Simulation summary

Task: estimate the r2SCAN0 result for cubic zinc monoselenide.
Answer: conventional cell volume 181.7 Å³ and number of atoms in the cell 8